Simulation summary

Crystal, Space group, Functional, Result
Pd8ZnSb2, Immm, DFT (r2SCAN), D(EF) with spin-orbit interaction 0.28 per eV per atom
TaS4I, C2/c, r2SCAN+rVV10, D(EF) with spin-orbit interaction 0.06 per eV per atom
Hf5Ru6Zn, Immm, DFT (r2SCAN), D(EF) with spin-orbit interaction 0.41 per eV per atom; cohesive energy with SOC 6.42 eV per atom
SrY2AgAu2In3, Amm2, DFT (r2SCAN), D(EF) with spin-orbit interaction 0.41 per eV per atom
Sr3W2N6, I4/mmm, DFT (r2SCAN), D(EF) with spin-orbit interaction 0.10 per eV per atom
LiBa2Cu3Sb4, P-4m2, DFT (r2SCAN), D(EF) with spin-orbit interaction 0.36 per eV per atom
Ca2AgAu2Zn, Ibam, DFT (r2SCAN), D(EF) with spin-orbit interaction 0.45 per eV per atom
Ag4AuZn8, Pmm2, DFT (r2SCAN), D(EF) with spin-orbit interaction 0.21 per eV per atom